Simulation summary

When amorphous Si53Y24Zr23 oxynitride with 30% N is calculated with r2SCAN+rVV10 (remark: a learned potential made the glass), the S_vib at T = 300 K is 1.92 k_B per atom and the zero point energy EZP is 87.7 meV atom⁻¹.
When BiAl₃Te₆ [P-31c] is calculated with PET-MAD, harmonic, on a structure that the potential relaxed and DFT didn't, the first phononic band gap edge ratio from a machine-learned interatomic potential (upper/lower, 1 when there is no gap) is 1.72, the zero-point vibrational energy (ZPVE) from a machine-learning interatomic potential is 27.3 meV atom⁻¹ and the vibrational entropy at 298 K from a machine-learning potential is 420 J/(mol K).
We ran r2SCAN+rVV10 on La₄GeBi₂ [I-42d] and found that its hull distance is 20 meV atom⁻¹, its atomization energy per atom is 4.80 eV per atom, its DOS(EF) is 0.65 per eV per atom, its γ_band is 10.71 mJ/(mol K²), its mass density is 7.63 g/cm^3 and its ΔHf (incl. SOC) is -1.067 eV per atom.
We ran DFT (r2SCAN) on Be₂TeSe [P-4m2] and found that its vibrational contribution to the entropy at 50 K is 8.8 J/(mol K), its vibrational contribution to the entropy at 100 K is 29.6 J/(mol K), its vibrational contribution to the entropy at 200 K is 66.4 J/(mol K), its vibrational contribution to the entropy at 298 K is 96.4 J/(mol K), its vibrational contribution to the entropy at 600 K is 158.8 J/(mol K) and its vibrational contribution to the entropy at 1000 K is 208.0 J/(mol K).
When a (11-20) slab of Ti₂ZrMoC₄ [R3m] (6.2 Å thick film) is calculated with PBEsol+DMFT, the Sommerfeld coefficient γ is 8.552 mJ/(mol K²).
We ran DFT (r2SCAN) on Sc2NiGeSi [C2/m] and found that its hull distance is 2 meV atom⁻¹, its atomization energy per atom is 5.15 eV per atom, its DOS(EF) is 0.44 per eV per atom, its γ_band is 5.20 mJ/(mol K²) and its mass density is 5.03 g/cm^3.
We ran DFT (r2SCAN) on Mg16Al13 [I-43m] and found that its hull distance is 20 meV atom⁻¹, its atomization energy per atom is 2.55 eV per atom, its DOS(EF) is 0.32 per eV per atom, its γ_band is 22.0 mJ/(mol K²) and its mass density is 2.16 g/cm^3.
We ran DFT (r2SCAN) on ZrTi₃Cu₂ [P4mm] and found that its hull distance is 16 meV atom⁻¹, its atomization energy per atom is 4.69 eV per atom, its DOS(EF) is 0.49 per eV per atom, its γ_band is 6.96 mJ/(mol K²) and its mass density is 6.19 g/cm^3.